{"formula": "CoPdBr4", "sg": "No. 15", "xc": "r²SCAN+U+rVV10", "m*_DOS,h [mₑ]": 7.1, "valence band effective density of states Nv at 300 K [cm^-3]": 4.7e+20, "valence-band separation Ev1 − Ev2 within the VBM spin channel [eV]": 0.01}
{"formula": "InSI", "sg": "P21/c", "xc": "r²SCAN+rVV10", "m*_DOS,h [mₑ]": 5.5, "valence band effective density of states Nv at 300 K [cm^-3]": 3.2e+20, "energy separation ΔE to the next valence band [eV]": 0.00}
{"formula": "Mg5ZnCl12", "sg": "No. 12", "xc": "r²SCAN+rVV10", "m*_DOS,h [mₑ]": 8.2, "valence band effective density of states Nv at 300 K [cm^-3]": 5.9e+20, "energy separation ΔE to the next valence band [eV]": 0.00}
{"formula": "Pb2HgO2F2", "sg": "No. 12", "xc": "r2SCAN meta-GGA", "m*_DOS,h [mₑ]": 2.0, "valence band effective density of states Nv at 300 K [cm^-3]": 6.8e+19, "energy separation ΔE to the next valence band [eV]": 1.07}
{"formula": "Li2C2O2N8·4H2O", "sg": "No. 2", "xc": "r²SCAN+rVV10", "m*_DOS,h [mₑ]": 6.3, "valence band effective density of states Nv at 300 K [cm^-3]": 4e+20, "energy separation ΔE to the next valence band [eV]": 0.62}
{"formula": "La2Bi7O14", "sg": "No. 1", "xc": "r2SCAN meta-GGA", "m*_DOS,h [mₑ]": 5.6, "valence band effective density of states Nv at 300 K [cm^-3]": 3.3e+20, "valence-band separation Ev1 − Ev2 within the VBM spin channel [eV]": 0.24}
{"formula": "Mg2VCl6", "sg": "No. 12", "xc": "r²SCAN+U+rVV10", "m*_DOS,h [mₑ]": 18, "valence band effective density of states Nv at 300 K [cm^-3]": 2e+21, "valence-band separation Ev1 − Ev2 within the VBM spin channel [eV]": 0.03}